Computed values

Task: estimate the r²SCAN+rVV10 result for the (10-1) CaBaSiS4 surface (P21/m) (outermost layer Ca, subsurface 3 S).
Answer: vertical relaxation of surface calcium (negative towards the centre of the slab) -0.31 angstrom

Task: estimate the r²SCAN+U+rVV10 result for the (31-1) vanadium tetrafluoride surface (P21/c) (outermost layer F (out of V2F2), subsurface 2 F, F, V2F (out of V2F2) and F).
Answer: vertical relaxation of surface fluorine (negative towards the centre of the slab) -0.17 angstrom

Task: estimate the r2SCAN result for the (0001) H-phase Ti2CS surface (outermost layer a half layer of S, subsurface Ti).
Answer: vertical relaxation of surface sulfur (negative towards the centre of the slab) -0.05 angstrom

Q: What does r2SCAN give for the (10-10) TaBaS3 surface (P63/mmc) (outermost layer BaS, subsurface 2 S)?
A: The vertical relaxation of surface barium (negative towards the centre of the slab) is -0.48 angstrom and the vertical relaxation of surface sulfur (negative towards the centre of the slab) is 0.02 angstrom.

Q: What does r²SCAN+rVV10 give for the (10-110) surface of Ba4CaS5 (R-3m) (ending in Ba4CaS5 over Ba4CaS5)?
A: The vertical relaxation of surface barium (negative towards the centre of the slab) is 0.01 angstrom and the vertical relaxation of surface calcium (negative towards the centre of the slab) is -0.30 angstrom.

Task: estimate the r2SCAN result for the (100) MgCaOS surface (Pca21) (outermost layer Mg, subsurface O).
Answer: vertical relaxation of surface magnesium (negative towards the centre of the slab) -0.27 angstrom

Q: What does r2SCAN give for the (110) Ni5Pr2B4 surface (C2/m) (outermost layer B, subsurface Ni)?
A: The vertical relaxation of surface boron (negative towards the centre of the slab) is -0.42 angstrom.

Q: What does r2SCAN give for the (010) Mo3Y2Si4 surface (P21/c) (outermost layer YMo, subsurface Si)?
A: The vertical relaxation of surface molybdenum (negative towards the centre of the slab) is -0.26 angstrom and the vertical relaxation of surface yttrium (negative towards the centre of the slab) is 0.08 angstrom.

Task: estimate the r²SCAN+rVV10 result for the (102) surface of CdZnTe2 (I-42d) (ending in Te over Cd2Zn2Te2).
Answer: vertical relaxation of surface tellurium (negative towards the centre of the slab) 0.21 angstrom

Task: estimate the r²SCAN+rVV10 result for the (100) InTmBa2Se5 surface (Cmc21) (outermost layer a half layer of InTmBa2Se5, subsurface InTmBa2Se5).
Answer: vertical relaxation of surface barium (negative towards the centre of the slab) -0.11 angstrom, vertical relaxation of surface thulium (negative towards the centre of the slab) -0.59 angstrom and vertical relaxation of surface indium (negative towards the centre of the slab) -0.28 angstrom

Q: What does r2SCAN give for the (001) manganese tetraboride surface (Immm) (outermost layer 2 B, subsurface Mn)?
A: The vertical relaxation of surface boron (negative towards the centre of the slab) is -0.01 angstrom.

Q: What does r2SCAN give for the (100) Zn4Au4La3 surface (Immm) (outermost layer Zn4Au4La3, subsurface Zn4Au4La3)?
A: The vertical relaxation of surface zinc (negative towards the centre of the slab) is 0.00 angstrom.